| crystal | symmetry | case | functional | remark | result |
|---|---|---|---|---|---|
| TiAs2O7 | C2/c, monoclinic | vanadium-on-Ti substitution | HSE06 | - | (0/1+) thermodynamic transition level above the valence band edge 1.60 eV; (0/1+) thermodynamic transition level below the conduction band edge 2.98 eV; (1-/0) thermodynamic transition level above the valence band edge 2.98 eV; (1-/0) thermodynamic transition level below the conduction band edge 1.60 eV |
| GaIn3Pt2Ca2 | Cm, monoclinic | - | r2SCAN | - | Ca 3d projected DOS at the Fermi level (states/eV per Ca atom) 0.29; Pt 5d projected DOS at the Fermi level (states/eV per Pt atom) 0.19; In 5s projected DOS at the Fermi level (states/eV per In atom) 0.053; In 5p projected DOS at the Fermi level (states/eV per In atom) 0.42; Ga 4s projected DOS at the Fermi level (states/eV per Ga atom) 0.052; Ga 4p projected DOS at the Fermi level (states/eV per Ga atom) 0.41 |
| AlCr8 | C2/m, monoclinic | - | r2SCAN | - | mean atomic volume 11.5 Å^3/atom |
| BaNiO3 | P63cm | temperature: 300 | Boltzmann equation in r²SCAN+U | - | orientation-averaged phonon thermal conductivity at room temperature from r²SCAN+U Boltzmann transport calculations 14.53 W/m·K; smallest principal value of the lattice thermal conductivity tensor at room temperature from the Boltzmann transport equation with r²SCAN+U 2.68 W/m·K; ratio of κph along the most conductive direction to that along the least conductive (300 K, Boltzmann equation, r²SCAN+U) 14.25; mean phonon Γ/ω at room temperature (r2SCAN+U BTE) 1.43 %; wave-like tunneling fraction of the lattice thermal conductivity at room temperature from the Boltzmann transport equation with r2SCAN+U 5.33 % |
| In2GeSe4 | C2/m, monoclinic | - | r²SCAN+rVV10 | - | Se 4p orbital occupancy per atom 4.5; occupied Se 4p band center relative to the valence band maximum -2.88 eV |
| amorphous Si80N20 at 2.373 g/cm³ | - | - | r²SCAN+rVV10 | a learned potential made the glass; this method failed its lab check; its conductivities tend to be low | AF thermal conductivity at 600 K 0.838 W/m·K |
| Cu2AgTeO6 | C2/c, monoclinic | - | r²SCAN+U | - | principal EFG component Vzz at the Ag site 8.49 ×10²¹ V/m²; η of the EFG at Ag 0.27; principal EFG component Vzz at the Cu site -16.4 ×10²¹ V/m²; η of the EFG at Cu 0.38; Cu NQCC (absolute value) 87.0 MHz; Cu NQR frequency ν_NQR (highest line) 44.6 MHz |
| BaAgZnF6 | C2 | - | r2SCAN | - | distance to the convex hull 60 meV atom⁻¹; cohesive energy 3.95 eV per atom; density 4.66 g cm⁻³ |
| C9H12ClN | P-1, triclinic | - | r²SCAN + spin-orbit coupling | - | spin-orbit-induced spin splitting in the valence band 0.00 meV; valence-band spin-splitting coefficient α 0.00 eV Å; CB spin splitting 0.00 meV; coefficient α of the linear-in-k spin splitting in the conduction band 0.00 eV Å |
| MgLaRhGe2 | I-4m2 | - | HSE03 | - | mean atomic volume 19.7 Å^3/atom |
| AlSiCN | P3m1, trigonal | absolute temperature 600 K | r2SCAN | - | median mean free path (MFP) of heat-conducting phonons 120 nm; thermal-conductivity-weighted median phonon group velocity 6.4 km/s; median phonon scattering time for heat-carrying modes 16 ps |
| AlGa3InSb5 | Cm, monoclinic | under uniaxial strain of -1.5% in the [1-100] direction | PBEsol | - | E_strained − E_unstrained 1.569 meV atom⁻¹; σ_uniaxial (tensile > 0) -1.090 GPa |
| Hg2Ce | P6/mmm, hexagonal | - | r2SCAN | - | spontaneous magnetization 0.22 T |
| CuRb3Br5 | Ibam, orthorhombic | - | r²SCAN+rVV10 shifted to the HSE06 gap | - | calculated offset of the absorption onset above the band gap 0.08 eV; absorption threshold for vertical transitions at α = 10 μm⁻¹ 2.22 eV; absorption coefficient at 589 nm from direct transitions 9.4 per μm; maximum theoretical PV efficiency for a 0.5-micrometer-thick absorber (direct absorption only) 26.0 % |
| SnPdCe | Pnma, orthorhombic | - | r2SCAN | - | largest on-site spin moment (sphere-integrated) 0.97 μB; ΔE (lowest non-altermagnetic order minus lowest altermagnetic order) -6.0 meV per magnetic atom |
| InAl2Ga2P3As2 | Cm | - | PBEsol | - | hole effective mass mh* harmonically averaged over directions 0.209 mₑ; ΔH_mix relative to InAl4P3As2 (Imm2) and InGa4P3As2 (Imm2) 2.773 meV atom⁻¹ |
| Ho2DyRb3S6 | C2/m, monoclinic | - | r²SCAN+rVV10 | - | electron density-of-states effective mass 1.3 mₑ; conduction band effective density of states Nc at room temperature 3.8e+19 cm⁻³; energy offset of the second conduction band from the first 0.51 eV; hole effective mass 0.90 mₑ; density-of-states mass md* for holes 1.7 mₑ; 300 K effective density of valence-band states NV 5.8e+19 cm⁻³ |
| CrHg3O2F6 | C2/m, monoclinic | - | HSE06 | - | calculated smallest valence-to-conduction band separation at the same k-point 2.52 eV; calculated SOC-corrected band gap 2.47 eV |
| CoMn | Pm-3m, cubic | +1.2% (110) biaxial strain | MEAM (force field) | without LO-TO splitting | highest optical phonon frequency at Γ 232 cm⁻¹ |
| NbCo4Rh | F-43m | - | r2SCAN | - | modulus of rigidity 81.7 GPa; Young modulus 219 GPa; transverse contraction ratio 0.34; density 9.64 g cm⁻³; bulk modulus −V(∂P/∂V) 224 GPa; universal anisotropy factor AU 0.04 |
| Ag2SrF8 | I-4, tetragonal | - | r2SCAN | - | valence-band hole effective mass within the ab plane 26 mₑ; hole effective mass along c 35 mₑ |
| CrHPO3·2H2O | P212121 | - | r²SCAN+U and HSE06 | - | ion-clamped dielectric constant 2.51; phonon contribution to the static permittivity 2.24; refr. index 1.59; birefringence 0.007; optical reflectivity at photon energies below Eg 0.051; electronic contribution to the polarizability 9.32 Å³ per formula unit |
| Ca4RhZn | C2/c | - | r2SCAN | - | reflectivity (450 nm) 53 %; reflectivity (550 nm) 60 %; reflectivity (633 nm) 65 %; reflectivity (650 nm) 65 % |
| In2AgCu2MgY3 | Amm2, orthorhombic | - | r2SCAN | - | reflectivity (450 nm) 49 %; reflectivity (550 nm) 54 %; reflectivity (633 nm) 57 %; reflectivity (650 nm) 56 % |